Simulation summary

Formula	Space group	Method	Result
MgIr2Al2	P4/mbm	r²SCAN	Ir–Al nearest-neighbor distance 2.54 Å; Mg–Ir nearest-neighbor distance 2.74 Å
PtB	R-3m	r²SCAN	B–B nearest-neighbor distance 2.03 Å; Pt–B nearest-neighbor distance 2.12 Å